| crystal | symmetry | method | L* value | redness (a*) | b* value | CIE 1976 a,b chroma |
|---|---|---|---|---|---|---|
| Ba2HfO6Rh | Fm-3m, cubic | r²SCAN | 47 | 6 | -1 | 6 |
| Ca2Cu3Ge4Zn | P-4m2, tetragonal | r²SCAN | 72 | 10 | 4 | 11 |
| Ni2PdTa | I4/mmm, tetragonal | r²SCAN | 79 | 2 | -2 | 3 |
| Ba2GeZn | P21/m, monoclinic | r²SCAN | 70 | 3 | -5 | 6 |
| SrNi4Ga2 | I4/mcm | r²SCAN | 77 | 1 | 7 | 7 |
| FePd4 | I4/m, tetragonal | r²SCAN | 87 | 0.00 | 3 | 3 |
| HgSn3SbP | P21/m | r2SCAN+rVV10 | 85 | -1 | 0.00 | 1 |
| CRe2 | P63/mmc, hexagonal | r²SCAN | 75 | 1 | -5 | 5 |